compound	symmetry	method	result
MoPd₆Al	No. 123	r2SCAN meta-GGA	unit-cell volume (Z = 1) 117.8 Å³; volume per atom 14.72 Å³
Mn₃PtS₈	No. 166	rVV10	unit-cell volume (hexagonal axes, Z = 3) 692.6 Å³
Ti₂WO₆	No. 162	r2SCAN meta-GGA	unit-cell volume (9 atoms) 94.14 Å³
AuMo₇Se₁₆	No. 1	r²SCAN+rVV10	unit-cell volume 508.8 Å³; number of atoms in the cell 24